Simulation summary

Q: What does DFT-r2SCAN give for BaIr2As2 (I4/mmm)?
A: The unit-cell volume (10 atoms) is 214.9 Å³.

Q: What does SCAN+rVV10 give for GaAlSe3 (Cc)?
A: The cell volume (20 atoms) is 495.8 Å³ and the volume per atom is 24.79 Å³.

Q: What does DFT-PBE give for rhombohedral ordered Ge0.125Si0.875 (R3m)?
A: The unit cell volume (hexagonal axes, 24 atoms) is 499.1 Å³ and the volume per atom is 20.80 Å³.

Q: What does DFT-r2SCAN give for hexagonal Tm3Mg2Pd3 (P6_3/mcm)?
A: The unit cell volume is 331.0 Å³ and the number of formula units Z is 2.

Task: estimate the DFT-r2SCAN result for tetragonal Zn2SiSe4 (I-42m).
Answer: conventional cell volume (14 atoms) 335.9 Å³

Task: estimate the DFT-r2SCAN result for tetragonal Fe4BAs2 (I4/mcm).
Answer: unit cell volume 341.9 Å³ and number of formula units Z 4

Task: estimate the DFT-r2SCAN result for D019 WIr3.
Answer: cell volume 115.5 Å³ and number of atoms in the cell 8

Q: What does PBE0 give for orthorhombic Ba2LaF7 (Immm)?
A: The volume of the conventional unit cell is 334.4 Å³, the number of atoms in the cell is 20 and the volume per atom is 16.72 Å³.